| crystal | space group | case | functional | work function [eV] |
|---|---|---|---|---|
| Co2ZnGe | #225 | (111) face, terminated by half a layer of Co over Zn | DFT-r2SCAN | 4.60 |